DFT results

Calculations on CdNa$_2$I$_4$ in I-42m with GGA-PBEsol yield a cell volume per atom of 45.7 A^3/atom.
With HSE06 hybrid DFT, we obtain for Al$_6$Ag$_2$NiMo in Amm2 (under uniaxial strain of -3% in the [100] direction, other dimensions fixed) a density of electronic states g(E) within roughly 0.2 eV on either side of the Fermi level of 0.206 states/eV per atom, an E$_{strain}$ of 9.427 meV/atom and a uniaxial normal stress (compression negative) of -6.801 GPa.
With r2SCAN with HSE06 band edges, we obtain for silver-site strontium in AuAg$_3$SeS in I2$_1$3 (Wyckoff position 12b at (0.86, 0, 0.25), most favourable chemical potential limit for the defect) an E$_f$(q = +1, E$_F$ = E$_{VBM}$) of 0.41 eV and an E$_f$(q = 0, E$_F$ = E$_{VBM}$) of 1.41 eV.
Calculations on an Au$_4$Pd$_3$(010) slab in Immm (7.9 Å thick layer) with r2SCAN meta-GGA yield a nearest-neighbor distance averaged over all atoms of 2.800 angstrom, a vertical distance between the film's topmost and bottommost nuclei of 5.961 angstrom and a minimum atomic pair distance r$_{min}$ of 2.789 angstrom.
With rVV10, we obtain for MoO$_3$-II a lowest zone-center optical phonon frequency (negative if imaginary) of 92.10 1/cm.
With HSE06 hybrid DFT, we obtain for Cs$_5$AuO$_5$C in Pmm2 a calculated VBM–CBM gap of 2.26 eV.
With r2SCAN meta-GGA, we obtain for AgMg$_3$Ba$_2$Ge$_4$ in P-4m2 a mean Bader charge on barium atoms of 1.21 e, a mean Bader charge on magnesium atoms of 1.48 e, a mean Bader charge on silver atoms of -0.40 e and a mean Bader charge on germanium atoms of -1.62 e.
With r2SCAN meta-GGA, we obtain for CaSi2 on O-terminated diamond(111) an areal energy density of the interface of -4.95 J m-2.